First-principles data

Ba₂SrMgSe₄ (P2/m) by MACE-MPA-0 (machine-learned potential) → incompressibility 42 GPa
Ba₂MgAu₆Si (R-3m) by DFT (r2SCAN) → plasma energy 3.77 eV, root mean square (RMS) electron velocity on the Fermi surface 5.77 ×10⁵ m/s, ρ0 × λ 22.3 ×10⁻¹⁶ Ω m², ωp,min 1.96 eV, largest principal plasma frequency 4.41 eV, best-axis ρλ 16.8 ×10⁻¹⁶ Ω m²